Task: estimate the r2SCAN+rVV10 result for C18H13ClN2O (P-1, triclinic).
Answer: energy above the convex hull 294 meV atom⁻¹, cohesive energy per atom 5.22 eV per atom and density 1.45 g/cm3

Q: What does r2SCAN+U give for K3Co2Cl2F5 (Imm2)?
A: The energy above the convex hull is 8 meV atom⁻¹ and the density is 3.30 g/cm3.